We ran r2SCAN, harmonic, at constant volume on K5Au4Cd4 (I4/m) and found that its CV(298 K) from r2SCAN harmonic phonons is 320 J/(mol K).
When tetragonal ReRu2GaGe4 (P-4n2) is calculated with r2SCAN, harmonic, at constant volume, the CV(298 K) from r2SCAN harmonic phonons is 185.6 J/(mol K).
When monoclinic ZnBeSi2N4 (Pc) is calculated with r2SCAN, harmonic, at constant volume, the CV(298 K) from r2SCAN harmonic phonons is 114.4 J/(mol K).
When orthorhombic Cu2SiTe2Se (Cmc21) is calculated with r2SCAN, harmonic, at constant volume, the CV(298 K) from r2SCAN harmonic phonons is 141.0 J/(mol K).
When tetragonal SrIr4Ge2 (P42/mnm) is calculated with r2SCAN, harmonic, at constant volume, the CV(298 K) from r2SCAN harmonic phonons is 165.9 J/(mol K).
We ran r2SCAN, harmonic, at constant volume on monoclinic Y5AlSi6O21 (C2) and found that its CV(298 K) from r2SCAN harmonic phonons is 551 J/(mol K).
We ran r2SCAN, harmonic, at constant volume on MoO3 (P63/m) and found that its CV(298 K) from r2SCAN harmonic phonons is 72.0 J/(mol K). In experiments on MoO3 (Pnma), the heat capacity is 17.6 cal/(mol K) (298 K).
We ran r2SCAN, harmonic, at constant volume on tetragonal Zr2Si (I4/mcm) and found that its CV(298 K) from r2SCAN harmonic phonons is 68.1 J/(mol K).